First-principles data

| Formula | Space group | Theory | Remark | Result |
|---|---|---|---|---|
| cubic AgNi4Sn | F-43m | r²SCAN | - | unit cell volume 314.8 Å³; number of formula units Z 4; volume per atom 13.12 Å³ |
| tetragonal HfTiNi6 | P4/mmm | r²SCAN | - | unit cell volume (8 atoms) 96.08 Å³ |
| rhombohedral CdAlSbSe | R3m | PBEsol+U | - | unit cell volume (hexagonal axes) 341.2 Å³; number of atoms in the cell 12 |
| tetragonal YBiSb4O8BrCl | I4mm | SevenNet-0 (machine-learned potential) | - | unit cell volume (Z = 2) 536.6 Å³ |
| orthorhombic Sr2AuIn | Amm2 | HSE06 | - | unit cell volume (Z = 2) 266.4 Å³ |
| triclinic P2Cl4 | P-1 | r²SCAN+D4 | - | unit cell volume (6 atoms) 167.2 Å³ |
| cubic YMgCuIn | F-43m | r²SCAN | - | unit cell volume (16 atoms) 337.0 Å³ |
| Cu2MgSiTe2S2 | C2 | r²SCAN | - | unit cell volume 365.0 Å³; number of formula units Z 2; volume per atom 22.81 Å³ |
| GdFeO3-type LaTiO3 | - | MACE-MPA-0 (machine-learned potential) | - | unit cell volume (Z = 4) 250.4 Å³; volume per atom 12.52 Å³ |
| trigonal Mg2LaS3 | P-3m1 | r²SCAN+SOC | - | unit cell volume 121.5 Å³; number of atoms in the cell 6 |
| monoclinic Nb2MoS5Se | Cm | HSE06+D3(BJ) | - | unit cell volume (Z = 2) 319.2 Å³ |
| C18H8Cl2CuI2N2O2 | P21/c | r²SCAN+rVV10 | - | unit cell volume (70 atoms) 900.9 Å³ |
| monoclinic BaRhPdBi2 | P2_1/m | r²SCAN+rVV10 | - | unit cell volume (10 atoms) 252.7 Å³ |
| beta-WSi2 | - | GGA-PBEsol | - | unit cell volume 120.4 Å³; number of formula units Z 3; volume per atom 13.37 Å³ |
| orthorhombic CdHg2Zn2Se5 | Imm2 | PET-MAD-S 1.6 (machine-learned potential) | - | unit cell volume (20 atoms) 532.1 Å³; volume per atom 26.61 Å³ |
| tetragonal RbLi2AsSe4 | I-42m | r²SCAN+rVV10 | - | unit cell volume 421.6 Å³; number of formula units Z 2 |
| monoclinic Ge2STeSe2 | Cm | r²SCAN+rVV10 | - | unit cell volume 365.1 Å³; number of atoms in the cell 12 |
| monoclinic BaSrSnTe3 | C2 | r²SCAN | - | unit cell volume 935.4 Å³; number of atoms in the cell 24; volume per atom 38.97 Å³ |
| B2 RuAl | - | GGA-PBE | - | unit cell volume (Z = 1) 27.10 Å³; volume per atom 13.55 Å³ |
| orthorhombic Mg2InSbN4 | Pmn2_1 | r²SCAN+rVV10 | - | unit cell volume (16 atoms) 221.0 Å³ |
| Na2HoSi2 | I4/mmm | r²SCAN | - | unit cell volume (10 atoms) 220.7 Å³ |
| tetragonal NbVMo4 | P4/mmm | r²SCAN | - | unit cell volume 93.42 Å³; number of formula units Z 1 |
| orthorhombic KIn(TeO3)2 | Pnma | r²SCAN | - | unit cell volume 651.2 Å³; number of atoms in the cell 40 |
| hexagonal SbF3 | P6_3/mmc | LDA | - | unit cell volume 93.12 Å³; number of atoms in the cell 8; volume per atom 11.64 Å³ |
| Hf3SnO8 | I-42m | HSE06 | - | unit cell volume 264.8 Å³; number of formula units Z 2 |
| monoclinic Ta2NbC2 | C2/c | r²SCAN | - | unit cell volume 259.2 Å³; number of atoms in the cell 20 |
| tetragonal KAgMnS2 | I-4m2 | GGA-PBEsol | not the ground state | unit cell volume 218.2 Å³; number of atoms in the cell 10 |
| hexagonal GaS | - | PBE+D3(BJ) | - | unit cell volume 171.8 Å³; number of formula units Z 4 |
| Heusler LiAg2Sn | Fm-3m | r²SCAN | - | unit cell volume (16 atoms) 289.4 Å³ |
| orthorhombic HgFeO2 | Fddd | PBE+U | - | unit cell volume 829.4 Å³; number of formula units Z 16 |
| orthorhombic AlNbO4 | Pnc2 | HSE06 | - | unit cell volume 120.3 Å³; number of atoms in the cell 12; volume per atom 10.02 Å³ |
| Y3Pt2 | R-3 | r²SCAN | - | unit cell volume (hexagonal axes, Z = 9) 1095 Å³ |